| Crystal | Symmetry | Functional | Result | measured |
|---|---|---|---|---|
| FeBiSbO6 | P-3, No. 147 | r2SCAN+U | energy above hull 55 meV/atom; density 7.13 g/cm³; formation energy with spin-orbit coupling -1.432 eV/atom | - |
| Tl3AsS3 | R3m, No. 160 | r2SCAN+rVV10 | energy above hull 0.0 meV/atom; cohesive energy 3.16 eV/atom; density 7.04 g/cm³; formation energy with spin-orbit coupling -0.335 eV/atom | density 7.18 g/cm³ (ellisite, calculated from X-ray cell) |
| C10H6Br2O2S3 | P-1, No. 2 | r2SCAN+rVV10 | energy above hull 294 meV/atom; cohesive energy 4.80 eV/atom; density 2.24 g/cm³ | - |
| BeLa2BaO5 | P21/c, No. 14 | r2SCAN meta-GGA | energy above hull 0.0 meV/atom; cohesive energy 6.48 eV/atom; density 6.60 g/cm³ | - |
| TiBiAcO6 | P-31c, No. 163 | r2SCAN meta-GGA | energy above hull 39 meV/atom; cohesive energy 5.61 eV/atom; density 7.15 g/cm³; formation energy with spin-orbit coupling -2.500 eV/atom | - |
| cubic double perovskite MoNiSr2O6 | - | r2SCAN+U | energy above hull 6 meV/atom; density 5.79 g/cm³ | - |
| Al2MnI2Br6 | C2/m, No. 12 | r2SCAN+U+rVV10 | energy above hull 21 meV/atom; density 3.76 g/cm³; formation energy with spin-orbit coupling -1.108 eV/atom | - |
| C4H4N2OS | P21/c | r2SCAN+rVV10 | energy above hull 133 meV/atom; cohesive energy 4.89 eV/atom; density 1.68 g/cm³ | - |